Calculated properties

Compound & Symmetry & Functional & Result \\
\hline
NaErP₂S₆ & P1̄ & r2SCAN & elastic constant (C44) 24.0 GPa; elastic constant (C55) 15.1 GPa; elastic constant (C66) 14.4 GPa; elastic constant (C14) -3.8 GPa; elastic constant (C15) 3.2 GPa; elastic constant (C16) -1.8 GPa \\
In3O3(BO3) & P63/m & HSE06 & energy of formation -1.8 eV/atom \\